[DFT (r2SCAN)] AlSc2YS6 (No. 146): yttrium electric field gradient (Vzz) = 1.17 ×10²¹ V/m², EFG asymmetry parameter η at the Y site = 0.00, aluminum electric field gradient (Vzz) = 0.013 ×10²¹ V/m², EFG asymmetry parameter η at the Al site = 0.00, absolute value of eQV_zz/h at the aluminum nucleus = 0.047 MHz, position of the highest-frequency peak in the aluminum NQR spectrum = 0.014 MHz